Simulation summary

InS [No. 58] by r²SCAN => dimensionless Fröhlich hole–LO-phonon coupling strength 0.88, electron polaron coupling constant α 0.75
CsErCdTe3 [Cmcm] by r²SCAN => dimensionless Fröhlich hole–LO-phonon coupling strength 1.7, electron polaron coupling constant α 1.8